With MS2, we obtain for Cu$_{2}$HgSiSeS$_{3}$ (Cm) (remark: doubtful: it includes the strain energy of another functional's geometry) an energy of mixing from Cu2HgSiS4 and Cu2HgSiSe4 in the I-42m structure of 3.609 meV/atom.